Calculated properties

SnZnAg (F-43m) was studied in DFT (PBEsol), where its unit cell volume equals 250.8 Å³ and its number of atoms in the cell equals 12.
V7O6F2 (R-3m) was studied in r2SCAN+U+rVV10, where its unit cell volume (hexagonal axes, 45 atoms) equals 464.9 Å³.
Within DFT-LDA, TiSSe (P3m1) is found to have a unit cell volume (Z = 2) of 114.9 Å³.
Within HSE06 hybrid DFT, HfSn3Zr4P2 (Fmmm) is found to have a unit cell volume (Z = 4) of 971.0 Å³ and a volume per atom of 24.27 Å³.
CsGeSbCl6 (P312) was studied in r2SCAN meta-GGA, where its unit cell volume equals 322.5 Å³ and its number of atoms in the cell equals 9.
HgCdTe2 (I-42d) was studied in DFT (PBEsol), where its unit cell volume equals 550.7 Å³, its number of atoms in the cell equals 16 and its volume per atom equals 34.42 Å³.
Sr2BaO3 (Cmcm) was studied in MACE-MPA-0 (machine-learned potential), where its unit cell volume (Z = 4) equals 455.2 Å³ and its volume per atom equals 18.97 Å³.
Within DFT-LDA, Al2BaAs2 (P21/c) is found to have a unit cell volume (Z = 4) of 488.6 Å³.
Ti2VHfN4 (Pmmm) was studied in r2SCAN meta-GGA, where its unit cell volume equals 79.20 Å³ and its number of formula units Z equals 1.
Within DFT (PBEsol), PdNiK4Te4 (C2/m) is found to have a unit cell volume (Z = 2) of 619.0 Å³.
Within DFT (PBEsol), Sn6TeSe (Pmm2) is found to have a unit cell volume (16 atoms) of 442.4 Å³.
SnInAgTe4 (I-4) was studied in HSE06 hybrid DFT, where its unit cell volume (14 atoms) equals 492.2 Å³ and its volume per atom equals 35.16 Å³.
BaO4 (C2/c) was studied in OFR2, where its unit cell volume equals 273.0 Å³ and its number of formula units Z equals 4.
Pt12CoMg3 (P4/mmm) was studied in r2SCAN meta-GGA, where its unit cell volume equals 239.7 Å³ and its number of formula units Z equals 1.
ScCuK2Cl6 (R3) was studied in rev-vdW-DF2, where its unit cell volume (hexagonal axes) equals 823.2 Å³ and its number of atoms in the cell equals 30.
Within r2SCAN meta-GGA, monteponite (CdO) is found to have a unit cell volume of 105.4 Å³, a number of atoms in the cell of 8 and a volume per atom of 13.18 Å³.